Computed values

DFT-r2SCAN predicts that Pt2AuIn (space group P4/mmm) has a formation energy of -0.4 eV atom⁻¹. r2SCAN+D3(BJ) predicts that WNbS₃Te (space group P3m1) (remark: without LO-TO splitting) has a highest Γ-point phonon frequency of 397 cm^-1. DFT-r2SCAN gives La2Y3Ge3 (space group P63/mcm) a crystallographic density D_x of 5.74 g/cm3, a decomposition energy ΔE_d (compound minus competing phases) of 58 meV per atom, an energy of cohesion of 4.82 eV atom⁻¹ and a DOS at the Fermi level of 0.55 per eV per atom. r2SCAN shifted to the HSE06 gap + SOC predicts that Bi₂OSF₂ (space group Pmc2₁) has a long-wavelength refractive index of 2.52, a high-frequency dielectric constant ε_∞ of 6.37, an index of refraction n for 589 nm light of 2.70, a birefringence in the long-wavelength limit of 0.192, a birefringence at 589 nm of 0.246 and a ν_d of 10. r2SCAN+rVV10 predicts that FrGdSe₄ (space group P4/nbm) has a highest spin moment in any atom-centred sphere of 7.02 μB. DFT-r2SCAN gives Ac₂UAs₂N₂ (space group C2/m) an effective mass of electrons of 1.60 mₑ. DFT-r2SCAN gives NdBi(PO₄)₂ (space group I4̄m2) an effective mass of electrons of 1.40 mₑ. r2SCAN+U shifted to the HSE06 gap predicts that Ca₂CoAlO₅ (space group P1) has a refractive index at 589 nm nearly normal to the ab plane of 2.12, a refractive index n at 28° from [100] (λ = 589 nm) of 2.73 and a refractive index n at 29° from [010] (λ = 589 nm) of 3.00. DFT-r2SCAN predicts that La₅Ru₂Au₂ (space group Cmce) has a plasma frequency of 2.35 eV, an RMS Fermi velocity of 3.33 ×10⁵ m/s, a resistivity–mean free path product (ρλ) of 32.6 ×10⁻¹⁶ Ω m², a minimum plasma frequency of 1.70 eV, a maximum plasma frequency of 2.99 eV and a ρλ product along the best axis of 22.3 ×10⁻¹⁶ Ω m². DFT-r2SCAN predicts that LaRh₂Bi₂(100) surface (space group P2₁/m) (Bi termination above RhBi) has a Bi surface-atom displacement along the outward normal, referenced to the slab center of 0.13 Å. PBEsol + SOC gives Ca₄PtGa₃ (space group Pmm2) a plasma frequency of 3.4 eV, a root-mean-square Fermi velocity of 0.41 ×10⁶ m/s, a N(E_F) for both spins of 0.64 per eV per atom, an EPC constant λ of 0.40, a λ_tr of 0.51 and a phonon energy at 50% of the integrated transport EPC strength λ_tr of 9.3 meV. r2SCAN+U gives Na₃Cr₃TiO₈ (space group R3̄m) a formation energy relative to the convex hull of 12 meV per atom and a crystallographic density D_x of 4.06 g/cm3.